DFT results

Task: estimate the r²SCAN result for K2NiF4-type dibarium stannate (at a temperature of 300 K).
Answer: phononic part of the thermal conductivity for heat flow along the crystallographic a axis 6.7 W/(m K), κL along b 6.7 W/(m K) and phonon thermal conductivity parallel to c 5.0 W/(m K)

Q: What does r²SCAN give for Mg2Pt3O8 (space group C2/m) (at 300 K)?
A: The phononic part of the thermal conductivity is 29 W/(m K), the monoisotopic lattice thermal conductivity is 30 W/(m K), the κph with boundary scattering for 100 nm grains is 13 W/(m K), the lattice thermal diffusivity is 11 mm²/s, the heat capacity at constant volume (Cv) is 2.58 MJ/(m³ K) and the heat-capacity-weighted anharmonic linewidth (% of frequency) is 1.0.